crystal, space group, method, result
TaO(AsO₄), "Pnma, No. 62", GGA-PBEsol, unit-cell volume (28 atoms) 394.0 Å³
Ac2ZrTiO6, P21/c, r²SCAN, unit cell volume 282.4 Å³; number of atoms in the cell 20
Pb₂LiCuS₂F₂, "P4̄m2, No. 115", CHGNet 0.3.0+D3(BJ) (machine-learned potential), conventional cell volume 133.0 Å³; number of atoms in the cell 8
C₆H₁₈Si₂Te, "C2/c, No. 15", HSE06+D3, unit cell volume 1176 Å³; number of atoms in the cell 108
fcc Ag, -, r²SCAN, volume of the conventional unit cell 69.24 Å³; number of atoms in the cell 4
NaCl-type NaBr, -, GGA-PBEsol, volume of the conventional unit cell 207.0 Å³; number of formula units Z 4
HgCdSTe, P-4m2, GGA-PBE, cell volume V 250.0 Å³; number of formula units Z 2
HfZrTi₂Se₈, "C222, No. 21", r²SCAN, cell volume 599.1 Å³; number of atoms in the cell 24
chalcopyrite-type ZnGeP₂, -, r2SCANh, cell volume V 317.4 Å³; number of formula units Z 4
Tb₂FeNiSi₂, "Pmn2₁, No. 31", r²SCAN, volume of the unit cell (12 atoms) 209.8 Å³; volume per atom 17.48 Å³
TaWPd₂, "P4mm, No. 99", GGA-PBEsol, unit cell volume (Z = 1) 62.38 Å³; volume per atom 15.60 Å³
Hf₂ZrTiPd₄Ge₈, "I4mm, No. 107", HSE, cell volume 534.3 Å³; number of atoms in the cell 32
CoPtBr₆, "R3̄, No. 148", HSE, "unit cell volume (hexagonal axes, 24 atoms) 615.9 Å³"
LiBaSb, P63/mmc, HSE, cell volume 191.0 Å³; number of atoms in the cell 6
o-LiMnO₂, -, r²SCAN, conventional cell volume 73.04 Å³; number of atoms in the cell 8; volume per atom 9.130 Å³
Ta₃WC₃, "R3m, No. 160", r2SCAN+rVV10, "unit cell volume (hexagonal axes, 21 atoms) 250.5 Å³"
Ti₂NbRuN₄, "P6̄m2, No. 187", GGA-PBEsol, conventional cell volume (8 atoms) 79.01 Å³
Zr5NbB4C, C2/m, HSE, unit cell volume 325.9 Å³; number of atoms in the cell 22; volume per atom 14.81 Å³
CdZn2O3, P3m1, PET-OMAD-S (machine-learned potential), cell volume 78.56 Å³; number of atoms in the cell 6; volume per atom 13.09 Å³
wurtzite CdO, P63mc, GGA-PBEsol, cell volume 65.17 Å³; number of atoms in the cell 4
KHf₃P₄, "R3̄m, No. 166", r²SCAN, "conventional cell volume (hexagonal axes, Z = 3) 499.7 Å³"
Ca₂Mg₂AsS₂Cl, "Imm2, No. 44", WC, cell volume 345.2 Å³; number of atoms in the cell 16
Re₄Os₂PdC, "P6̄m2, No. 187", r²SCAN, cell volume V (Z = 1) 106.7 Å³
Na2Cr2Al2O7, Cc, PBE+U, conventional cell volume 718.6 Å³; number of atoms in the cell 52